Simulation summary

ordered YSn0.5Ge0.5 (P21/m, No. 11) by r2SCAN => imaginary part of the interband dielectric function at 0.5 eV 13, imaginary part of the interband dielectric function at 0.75 eV 23, imaginary part of the interband dielectric function at 1 eV 25, imaginary part of the interband dielectric function at 1.25 eV 16, imaginary part of the interband dielectric function at 1.5 eV 13, imaginary part of the interband dielectric function at 2 eV 14